Formula & Space group & Case & Method & Remark & Surface energy [J m⁻²] & measured \\
\hline
AgBi$_{2}$O$_{6}$(213) & P4$_{2}$/mnm, No. 136 & - & PBEsol & - & 0.67 & - \\
Li3AuCdAlAs3 & C2221 & (301) surface & r2SCAN & - & 0.58 & - \\
PtNi$_{4}$Cu$_{4}$(100) & I4/mmm, No. 139 & 3.8 Å film & r2SCAN & doubtful: the reference from which the result counts may be unsound & 2.05 & - \\
titanium(IV) oxide-II(110) & Pbcn, No. 60 & 10.5 Å film & Buckingham (force field) & - & 1.81 & TiO2 (rutile, P42/mnm): mean surface energy = 2.2 J/m² (calorimetry) \\
GdLu3O6 & Ia-3 & (100) surface & r2SCAN & - & 2.47 & - \\
GeRuSe(010) & Pmn2$_{1}$, No. 31 & - & r2SCAN+rVV10 & - & 1.57 & - \\
Cs2TlAs4P3 & Cc & (010) surface & r2SCAN+rVV10 & - & 0.23 & - \\
YPdAl(101) & Pnma, No. 62 & - & r2SCAN & - & 1.23 & - \\